Calculated properties

trigonal KNaO₄S (space group P3m1), electrons; HSE06+SOC; highest power factor over relaxation time (300 K): 3.1 ×10¹⁰ W/(m K² s); highest power factor over relaxation time (600 K): 8.6 ×10¹⁰ W/(m K² s); highest power factor over relaxation time (900 K): 15 ×10¹⁰ W/(m K² s)
La2O2(CO3) (space group Ama2), electrons; r2SCAN+SOC; highest power factor over relaxation time (300 K): 11 ×10¹⁰ W/(m K² s); highest power factor over relaxation time (600 K): 21 ×10¹⁰ W/(m K² s); highest power factor over relaxation time (900 K): 26 ×10¹⁰ W/(m K² s)
CaSnSeS (space group Pmm2), electrons; HSE06+SOC; highest power factor over relaxation time (300 K): 3.2 ×10¹⁰ W/(m K² s); highest power factor over relaxation time (600 K): 14 ×10¹⁰ W/(m K² s); highest power factor over relaxation time (900 K): 36 ×10¹⁰ W/(m K² s)
tetragonal Al₂BiS₄ (space group P4/nnc), holes; r2SCAN+SOC; highest power factor over relaxation time (300 K): 10 ×10¹⁰ W/(m K² s); highest power factor over relaxation time (600 K): 15 ×10¹⁰ W/(m K² s); highest power factor over relaxation time (900 K): 16 ×10¹⁰ W/(m K² s)
orthorhombic Hf₂MgO₅ (space group Cmcm), electrons; HSE06+SOC; highest power factor over relaxation time (with a coefficient of at least 100 microvolt per K, 300 K): 3.3 ×10¹⁰ W/(m K² s)
tetragonal Se₄SiSn (space group P4̄2c), electrons; HSE06+SOC; highest power factor over relaxation time (with a coefficient of at least 100 microvolt per K, 300 K): 2.1 ×10¹⁰ W/(m K² s)
monoclinic BS₄SbSn (space group P2₁), holes; r2SCAN+SOC; highest power factor over relaxation time (300 K): 7.6 ×10¹⁰ W/(m K² s); highest power factor over relaxation time (600 K): 15 ×10¹⁰ W/(m K² s); highest power factor over relaxation time (900 K): 21 ×10¹⁰ W/(m K² s)
Sr4Al6MoO16 (space group I-4m2), electrons; HSE06+SOC (remark: The electrons are so heavy that they may hop rather than move in bands, which the calculation assumes); highest power factor over relaxation time (300 K): 5.0 ×10¹⁰ W/(m K² s); highest power factor over relaxation time (600 K): 4.3 ×10¹⁰ W/(m K² s); highest power factor over relaxation time (900 K): 3.7 ×10¹⁰ W/(m K² s)
Zr2Pd2InSb (space group I-42d), electrons; HSE06+SOC; highest power factor over relaxation time (300 K): 13 ×10¹⁰ W/(m K² s); highest power factor over relaxation time (600 K): 32 ×10¹⁰ W/(m K² s); highest power factor over relaxation time (900 K): 53 ×10¹⁰ W/(m K² s)
rhombohedral CuK₅Sb₂ (space group R3̄m), holes; HSE06+SOC; highest power factor over relaxation time (300 K): 5.2 ×10¹⁰ W/(m K² s); highest power factor over relaxation time (600 K): 12 ×10¹⁰ W/(m K² s); highest power factor over relaxation time (900 K): 16 ×10¹⁰ W/(m K² s)
rhombohedral Ba₂C₆MgN₆O₆ (space group R3̄), holes; HSE06+SOC (remark: The holes are so heavy that they may hop rather than move in bands, which the calculation assumes); highest power factor over relaxation time (300 K): 12 ×10¹⁰ W/(m K² s); highest power factor over relaxation time (600 K): 16 ×10¹⁰ W/(m K² s); highest power factor over relaxation time (900 K): 16 ×10¹⁰ W/(m K² s)
trigonal Cu₂InO₄Y (space group P3̄m1), holes; r2SCAN+SOC (remark: The undoped crystal's own electrons and holes change the coefficient by 10 μV/K or more up to 10¹⁸ per cm³ at 600 K and up to 10¹⁹ at 900 K, and the second set's often at heavier doping and lower temperature too. Those values, of which some even have their sign reversed, hang on the gap, and on giving electrons and holes the same relaxation time. r2SCAN usually makes a gap too narrow. HSE06 gives these bands a gap of 1.89 eV); highest power factor over relaxation time (300 K): 40 ×10¹⁰ W/(m K² s); highest power factor over relaxation time (600 K): 60 ×10¹⁰ W/(m K² s); highest power factor over relaxation time (900 K): 66 ×10¹⁰ W/(m K² s)